Simulation summary

Crystal & Space group & System & Method & Remark & Result \\
\hline
o-hafnium dioxide & Pca2$_1$ & Ta-for-Hf substitution paired with an Y-for-Hf substitution (TaHf–YHf) & PBE0 & some electrons of Ta_Hf–Y_Hf(-3) may be the host's own & ε(−1/−3) − E$_v$ 5.76 eV \\
Co1 Sb2 Sm1 & P4/nmm & - & r2SCAN & - & E$_{form}$ -0.68 eV atom⁻¹ \\
Al4 Rh2 Sc5 & Pbam & (170) surface plane & r2SCAN & - & specific surface energy 1.71 J/m² \\
CaP (calcium monophosphide) & C2/m & - & PBEsol & - & atomic volume 21.7 Å^3/atom \\
As1 P1 Si1 Zn1 & I2$_1$2$_1$2$_1$ & - & r2SCAN & - & VBM shift per unit temperature at room temperature excluding lattice expansion 0.10 meV/K; VBM ZPR (fixed lattice) 25 meV; fixed-lattice ΔE$_{VBM}$(300 K) 44 meV \\
ilmenite-structured ZnTiO$_3$ (0001) with an In (101) overlayer & - & - & r2SCAN+rVV10 with HSE06 band edges & - & Schottky barrier Φ$_n$ 1.65 eV \\
Fe1 H2 Li1 O6 P2 & I$\bar{4}$2d & - & r2SCAN+U & - & H–P nearest-neighbor distance 1.40 Å; P–O nearest-neighbor distance 1.52 Å; Li–O nearest-neighbor distance 1.96 Å; Fe–O nearest-neighbor distance 1.98 Å \\
Nb2Ni3Ir3 & Pmmm & - & r2SCAN & - & ε$_1$ at 633 nm 9.5; optical dielectric constant (imaginary part, 633 nm) 47 \\